1. LiSrAs in P4/nmm, on the lattice of LiSrP: DFT-PBEsol lowest zone-center optical phonon frequency (negative if imaginary) 96.49 1/cm
2. tetragonal TiCu₄Te₄ in I4̄2m, under 8 GPa: DFT (r2SCAN) lowest zone-center optical phonon frequency (negative if imaginary) 57.99 1/cm, average high-frequency dielectric constant 13.08, mean long-wavelength refractive index 3.617
3. trigonal Sn₂NiAgPd in P3m1: SevenNet-0 (machine-learned potential) lowest zone-center optical phonon frequency (negative if imaginary) 42.87 1/cm
4. rhombohedral BaCaSe₂ in R3̄m: DFT-PBEsol lowest zone-center optical phonon frequency (negative if imaginary) 95.62 1/cm, lattice thermal conductivity at room temperature, averaged over x, y and z 4.403 W/(m K), lattice thermal conductivity perpendicular to the c axis at room temperature 4.403 W/(m K), κL along the c axis at room temperature 4.405 W/(m K), average lattice thermal conductivity of the isotopically pure crystal at room temperature 4.535 W/(m K)